First-principles data

[r²SCAN+rVV10] Cs2Ag2PuTe4 (cesium silver plutonium telluride) [C2/m, no. 12]: magnitude of the Pu spin magnetic moment with spin-orbit coupling = 4.45 μ_B
[DFT-r2SCAN] Zr-Zn-Al compound Zr4Zn3Al [P4/mmm, no. 123]: average partial charge on zirconium by Bader partitioning = 0.98 e, average partial charge on zinc by Bader partitioning = -1.03 e, average partial charge on aluminum by Bader partitioning = -0.83 e
[DFT-r2SCAN] Mn-Pd compound Mn7Pd9 [I4/mmm, no. 139]: nearest-neighbour Mn–Pd distance = 2.66 Å
[r²SCAN+rVV10] Rb3YSc2Se6 (rubidium yttrium scandium selenide) [C2/m, no. 12]: calculated E_gap = 1.9 eV
[DFT-r2SCAN] RhAsS [P2_13, no. 198], at 600 kelvin: κ_lat = 13 W m⁻¹ K⁻¹, lattice thermal conductivity κ_pure of isotopically pure material = 13 W m⁻¹ K⁻¹, phonon thermal conductivity for a grain size of 100 nm = 8.1 W m⁻¹ K⁻¹, phononic thermal diffusivity = 5.5 mm²/s, constant-volume heat capacity = 2.46 MJ/(m³ K), heat-capacity-weighted anharmonic linewidth (% of frequency) = 0.64
[DFT-r2SCAN] Ca3Cu2Zn2P4 (calcium copper zinc phosphide) [P-3m1, no. 164], at 300 kelvin: lattice thermal conductivity along the a axis = 7.0 W m⁻¹ K⁻¹, lattice thermal conductivity along the b axis = 7.0 W m⁻¹ K⁻¹, κ_lat (c axis) = 3.5 W m⁻¹ K⁻¹
[DFT-HSE06] Sr3CaRhO6 (strontium calcium rhodium oxide) [R-3c, no. 167]: calculated minimum direct band gap = 1.51 eV
[DFT-r2SCAN] Sr2SF2 [P-3m1, no. 164]: net spin moment = 0.0 μB per atom
[r²SCAN+rVV10] La-Sn-Bi compound La2SnBi4 [I4/mmm, no. 139]: electric field gradient (EFG) Vzz at bismuth nuclei = 82.6 ×10²¹ V/m², η of the EFG at Bi = 0.67, size of the Bi NMR quadrupolar coupling CQ = 843 MHz, highest NQR transition frequency for Bi = 135 MHz
[DFT-r2SCAN] SrZn2F6 [C2/m]: E above hull = 28 meV per atom, atomisation energy per atom = 4.23 eV atom⁻¹, ρ = 4.19 g cm⁻³
[rVV10] Mg2Ga2S5 (magnesium gallium sulfide), 2D sheet, two monolayers in the same orientation, sulfur above sulfur: electron affinity = 4.6 eV
[DFT-r2SCAN] NdNiSi2 [Cmcm]: unscreened plasma frequency = 4.7 eV, Fermi velocity vF (rms) = 0.59 ×10⁶ m/s, spin-summed Fermi-level DOS = 0.41 per eV per atom, total e–ph coupling constant = 0.39, transport e-ph coupling strength (λtr) = 0.40, energy below which phonons contribute 50% of the transport coupling constant λtr = 20 meV